Computed values

compound & symmetry & case & functional & result \\
\hline
tetragonal Ba₃TiO₅ & I4/mcm & neutral Ti vacancy (VTi), 36-atom supercell & LDA+U & total magnetic moment per cell 4 Bohr magnetons; largest single-site spin moment (m_max) 0.601 Bohr magnetons \\
tetragonal BaCdSbCl & P4/nmm & - & DFT-r2SCAN & total magnetic moment per atom 0.00 μ_B/atom \\